Compound, Space group, System, Functional, Remark, Result
La4SiAs2, I-42d, "(101) surface, ending in As over LaAs", r2SCAN+rVV10, -, vacuum work function 3.40 eV
CrTi5Nb18O36, P3, -, r2SCAN+U, -, V/N 13.1 Å³ per atom
tetragonal Ga₄Ti₂Y, #139, -, DFT-r2SCAN, -, ΔEf -0.61 eV per atom
orthorhombic LiO₅TeV, #19, tellurium on the lithium site (Te_Li), r2SCAN with HSE06 band edges, -, (5+/3+) charge transition level above the VBM 1.07 eV; (5+/3+) charge transition level below the CBM 2.95 eV; (3+/2+) charge transition level above the VBM 2.15 eV; (3+/2+) charge transition level below the CBM 1.87 eV; acceptor ionization energy (0/1−) 4.01 eV; (0/1−) charge transition level below the CBM 0.01 eV
orthorhombic AsCdPSn, #24, biaxially strained by -1% in the (100) plane, DFT-PBEsol, -, lowest optical phonon frequency at Γ (imaginary shown as negative) 45.33 cm-1
tetragonal AlInNi₆, #123, -, DFT-r2SCAN, -, worst-axis ρ0λ 13.6 ×10⁻¹⁶ Ω m²; spin polarization P of the electric current 11 %
trigonal C₂SiZr, #156, biaxially strained by -1% in the (0001) plane, DFT-PBEsol, -, ΔE vs. the undeformed cell 2.881 meV per atom; average in-plane stress (σxx + σyy)/2 (tensile > 0) -3.281 GPa
monoclinic AsGa₃Se₂Te, #8, -, r2SCAN+rVV10, -, avg. Bader vol. (Ga) 16.1 Å3; avg. Bader vol. (As) 28.7 Å3; avg. Bader vol. (Te) 35.8 Å3; avg. Bader vol. (Se) 32.6 Å3
tetragonal KLi₂SbTe₄ (112), #121, -, r2SCAN+rVV10, -, surface energy γ 0.33 J/m^2
In2PSb, I-42d, -, optB88-vdW, -, ω_max(Γ) of the simulation cell 293.1 cm-1
orthorhombic BaH₄O₄P₂, #68, holes, r2SCAN+SOC, -, (PF/τ)_max (300 K) 8.4 ×10¹⁰ W/(m K² s); (PF/τ)_max (600 K) 16 ×10¹⁰ W/(m K² s); (PF/τ)_max (900 K) 20 ×10¹⁰ W/(m K² s)
Ta3S5, P1, holes, r2SCAN+SOC, "The undoped crystal's own electrons and holes change the coefficient by 10 μV/K or more up to 10²⁰ per cm³ at 300 K, up to 10²⁰ at 600 K and up to 10²⁰ at 900 K, and the second set's often at heavier doping and lower temperature too. Those values hang on the overlap, and on giving electrons and holes the same relaxation time. r2SCAN can close a real gap. HSE06 gives these bands no gap", Seebeck coefficient S at T = 300 K and doping concentration 1e+18 cm⁻³ 6 μV/K; Seebeck coefficient S at T = 300 K and doping concentration 1e+19 cm⁻³ 14 μV/K; Seebeck coefficient S at T = 300 K and doping concentration 1e+20 cm⁻³ 61 μV/K; Seebeck coefficient S at T = 300 K and doping concentration 1e+21 cm⁻³ 32 μV/K
Na2UN3, C2/m, -, DFT-r2SCAN, -, V/N 14.5 Å³ per atom
monoclinic Al₇Ca₃Zn₄, #12, -, DFT-r2SCAN, -, elastic tensor component C46 -2.0 GPa
monoclinic N₃WY, #11, "hydrogen at an interstitial site (Hᵢ), in the growth environment that most promotes this defect", r2SCAN with HSE06 band edges, -, formation energy (EF = Eg/2) 0.20 eV
trigonal N₃ScTi₂, #164, in the ScHf₂N₃ lattice, PBEsol+DMFT, -, largest lasting magnetic moment of any d shell in the paramagnetic regime 0.114 μB; largest instantaneous d-electron local moment 1.410 μB; ratio of the quasiparticle effective mass to the band mass 1.214
tetragonal SrTiO3, I4/mcm, +1.5% biaxial strain in the (110) plane, SevenNet-l3i5+D3(BJ) (machine-learned potential), -, ΔE vs. the undeformed cell 5.767 meV per atom; average in-plane stress (σxx + σyy)/2 (tensile > 0) 5.014 GPa
rhombohedral Be₂CsF₈Y, #155, -, r2SCAN shifted to the HSE06 gap, -, real part of the refractive index at 589 nm with the electric field perpendicular to c 1.40; refractive index at 589 nm for light polarized along c 1.41
tetragonal ClF₅Rb₂Tc, #107, -, r2SCAN shifted to the HSE06 gap, -, real part of the refractive index at 589 nm with the electric field perpendicular to c 1.56; refractive index at 589 nm for light polarized along c 1.63
high-temperature BaGeO₃, -, -, DFT-r2SCAN, -, mean onsite force constant of the barium atoms 86 N/m; mean onsite force constant of the germanium atoms 585 N/m; mean onsite force constant of the oxygen atoms 229 N/m
ZnC6H2O4N2·2H2O, P-1, N vacancy, r2SCAN+rVV10 with HSE06 band edges, further charges may be stable, acceptor ionization energy (0/1−) 2.33 eV; (0/1−) charge transition level below the CBM 1.27 eV
orthorhombic B₃HfTa, #63, -, DFT-r2SCAN, -, C_abs/V of a small sphere in water (400–700 nm) 13 μm²/μm³; C_abs/V of a small sphere in water (700–1350 nm) 5.0 μm²/μm³
Na2PtI6, R-3, -, PET-OMat-S+D3(BJ) (machine-learned potential), -, arithmetic mean of the Voigt and Reuss shear moduli 8.59 GPa; E_VRH 22.15 GPa; elastic modulus C11 31.91 GPa; elastic modulus C12 13.25 GPa; elastic modulus C13 11.82 GPa; elastic modulus C33 22.81 GPa
orthorhombic O₂Si, #20, -, DFT-r2SCAN, -, maximum longitudinal piezoelectric modulus e 0.04 C m⁻²; largest longitudinal piezoelectric charge coefficient 0.7 pC/N; max. shear d coefficient 4.8 pC/N; magnitude of dh 0.0 pC/N; piezoelectric voltage constant g33 maximized over crystal orientation 19.9 mV m/N; max. coupling kt² 0.1 %
chalcopyrite CuBSe2, I-42d, Mg on Cu's site, r2SCAN with HSE06 band edges, -, "zero-phonon line for hole capture in charge state 0 2.24 eV; lattice relaxation energy for hole capture by the 0 charge state 0.52 eV; average phonon energy for hole capture in charge state 0 27 meV; HR factor S, lower limit (h⁺ capture, charge state 0) 19.4; PL band maximum ħω_max for radiative capture of a VBM hole in charge state 0 1.72 eV"
tetragonal In₄IrY₅, #123, -, DFT-r2SCAN, -, elastic tensor component C11 88.8 GPa; elastic tensor component C12 60.3 GPa; elastic tensor component C13 60.4 GPa; elastic tensor component C33 86.5 GPa; elastic tensor component C44 49.1 GPa; elastic tensor component C66 42.6 GPa
rhombohedral Be₂S₂Se₃Zn₃, #160, -, SOGGA, -, average electron effective mass 0.18 m0
monoclinic NNi₄Pd, #15, -, DFT-r2SCAN, -, unscreened Drude ħω_p 2.44 eV; smallest principal value of unscreened ħω_p 1.98 eV; plasmonic figure of merit −ε′/ε″ at 633 nm 0.28; solar-weighted absorptance of an optically thick sample 37 %; T_lum (film thickness 10 nm) 24 %; width of the hyperbolic region 0.00 eV
monoclinic Al₅AsBi₂P₂, #5, -, optPBE-vdW, -, calculated minimum vertical band gap 1.066 eV
NaEuAs2O7, C2, -, r2SCAN shifted to the HSE06 gap, -, "index of refraction at 21° to the a-axis for a wavelength of 589 nm 1.65; refractive index (589 nm, 34° from c) 1.68; refractive index for 589 nm light polarised parallel to the b-axis 1.69"
monoclinic Ga₂SeTe₂, #9, -, DFT-r2SCAN, -, Kurtz–Perry effective second-harmonic generation coefficient dKP 45.9 pm/V; maximum SHG coefficient d for parallel pump and harmonic polarizations 109 pm/V; Miller coefficient 0.124 pm/V
orthorhombic BaCuLaSi₃, #69, -, DFT-r2SCAN, -, "real permittivity ε′ at 633 nm 10; optical dielectric constant (imaginary part, 633 nm) 15"